## La2MnC2 [C2/m]
r2SCAN meta-GGA results
elastic constant C44: 28.0 GPa
elastic constant C55: 31.4 GPa
elastic constant C66: 29.9 GPa
elastic constant C15: -8.1 GPa
elastic constant C25: -18.0 GPa
elastic constant C35: 4.9 GPa

## Cu2MgTe3 [P21/m]
r²SCAN+rVV10 results
imaginary part of the interband dielectric function at 3 eV: 4.5
imaginary part of the interband dielectric function at 5 eV: 8.2

## HfZrGe [I4/mmm]
r2SCAN meta-GGA results
free-carrier plasma energy without interband screening: 4.14 eV
minimum unscreened ħω_p over polarizations: 3.31 eV
energy of the lowest plasmon mode: 17.50 eV
opaque-surface solar absorptance α_sol: 44 %
visible light transmission (VLT) through a 10 nm film: 25 %
spectral width of the hyperbolic regime: 0.00 eV

## BaTiV2O8 [P-3m1]
CHGNet 0.3.0 (machine-learned potential) results
elastic constant C44: 11.80 GPa
ν_VRH: 0.366
longitudinal sound velocity v_l (polycrystalline): 4.580 km s⁻¹
S-wave velocity of the polycrystalline material: 2.107 km s⁻¹
Debye characteristic temperature from elastic data: 277.7 K